DFT-r2SCAN run on Ca3Au7Sn3 (space group P6_3/m, no. 176) finished: theoretical band gap = 0.00 eV
HISS run on KMg2Cd2P3 (space group R-3m, no. 166) finished: theoretical band gap = 1.69 eV
DFT-PBEsol run on RuWO5 (space group Pmma, no. 51), (1 0 0) surface, 7.7 Å thin film finished: theoretical band gap = 0.00 eV
DFT-HSE06 run on NaMnCrF6 (space group P321, no. 150) finished: theoretical band gap = 4.90 eV